Simulation summary

Within hybrid HSE06, Reuss's bound at 300 K, Pb₃GeO₈ in #71 is found to have a HSE06-calculated bulk modulus in the Reuss approximation at room temperature of 144.4 GPa.